First-principles data

r²SCAN run on orthorhombic Sn2 Th1 [Cmcm, no. 63] finished: Th 6d partial density of states at the Fermi level per eV per Th atom = 0.36, Th 5f partial density of states at the Fermi level per eV per Th atom = 0.23, Sn 5s partial density of states at the Fermi level per eV per Sn atom = 0.029, Sn 5p partial density of states at the Fermi level per eV per Sn atom = 0.19
r²SCAN+rVV10 run on orthorhombic Au1 Sb3 [Cmmm, no. 65] finished: Au 5d partial density of states at the Fermi level per eV per Au atom = 0.11, Sb 5s partial density of states at the Fermi level per eV per Sb atom = 0.051, Sb 5p partial density of states at the Fermi level per eV per Sb atom = 0.47
r²SCAN run on monoclinic Au5 Y1 [Cm, no. 8] finished: Y 4d partial density of states at the Fermi level per eV per Y atom = 0.91, Au 5d partial density of states at the Fermi level per eV per Au atom = 0.13
r²SCAN run on rhombohedral Ag3 Al4 [R3m, no. 160] finished: Ag 4d partial density of states at the Fermi level per eV per Ag atom = 0.039, Al 3p partial density of states at the Fermi level per eV per Al atom = 0.19
r²SCAN run on Au14SbAs [Amm2] finished: Au 5d partial density of states at the Fermi level per eV per Au atom = 0.076, Sb 5s partial density of states at the Fermi level per eV per Sb atom = 0.070, Sb 5p partial density of states at the Fermi level per eV per Sb atom = 0.37, As 4s partial density of states at the Fermi level per eV per As atom = 0.031, As 4p partial density of states at the Fermi level per eV per As atom = 0.49
r²SCAN run on orthorhombic Al1 Au1 Ga1 Nb1 [Pmmm, no. 47] finished: Nb 4d partial density of states at the Fermi level per eV per Nb atom = 0.56, Au 5d partial density of states at the Fermi level per eV per Au atom = 0.059, Ga 4s partial density of states at the Fermi level per eV per Ga atom = 0.014, Ga 4p partial density of states at the Fermi level per eV per Ga atom = 0.094, Al 3p partial density of states at the Fermi level per eV per Al atom = 0.087
r²SCAN run on orthorhombic Ca3 Pd1 [Pnma, no. 62] finished: Ca 3d partial density of states at the Fermi level per eV per Ca atom = 0.46, Pd 4d partial density of states at the Fermi level per eV per Pd atom = 0.074
r²SCAN run on tetragonal La2 Rh3 Ru1 Si4 [P-4m2, no. 115] finished: La 5d partial density of states at the Fermi level per eV per La atom = 0.54, La 4f partial density of states at the Fermi level per eV per La atom = 0.066, Ru 4d partial density of states at the Fermi level per eV per Ru atom = 0.40, Rh 4d partial density of states at the Fermi level per eV per Rh atom = 0.29, Si 3p partial density of states at the Fermi level per eV per Si atom = 0.20
r²SCAN+rVV10 run on Pb2SbAt [R-3m] finished: Pb 6s partial density of states at the Fermi level per eV per Pb atom = 0.00, Pb 6p partial density of states at the Fermi level per eV per Pb atom = 0.010, Sb 5s partial density of states at the Fermi level per eV per Sb atom = 0.005, Sb 5p partial density of states at the Fermi level per eV per Sb atom = 0.001, At 6p partial density of states at the Fermi level per eV per At atom = 0.00
r²SCAN run on trigonal In2 La3 Sn1 [P-3m1, no. 164] finished: La 5d partial density of states at the Fermi level per eV per La atom = 0.50, La 4f partial density of states at the Fermi level per eV per La atom = 0.081, In 5s partial density of states at the Fermi level per eV per In atom = 0.048, In 5p partial density of states at the Fermi level per eV per In atom = 0.23, Sn 5s partial density of states at the Fermi level per eV per Sn atom = 0.031, Sn 5p partial density of states at the Fermi level per eV per Sn atom = 0.21
r²SCAN run on tetragonal Ba1 In2 Zn2 [P4/nmm, no. 129] finished: Ba 5d partial density of states at the Fermi level per eV per Ba atom = 0.60, Zn 3d partial density of states at the Fermi level per eV per Zn atom = 0.010, In 5s partial density of states at the Fermi level per eV per In atom = 0.046, In 5p partial density of states at the Fermi level per eV per In atom = 0.54
r²SCAN run on monoclinic Al2 Eu3 Ge4 [C2/m, no. 12] finished: Eu 5d partial density of states at the Fermi level per eV per Eu atom = 0.16, Eu 4f partial density of states at the Fermi level per eV per Eu atom = 0.48, Al 3p partial density of states at the Fermi level per eV per Al atom = 0.031, Ge 4s partial density of states at the Fermi level per eV per Ge atom = 0.007, Ge 4p partial density of states at the Fermi level per eV per Ge atom = 0.087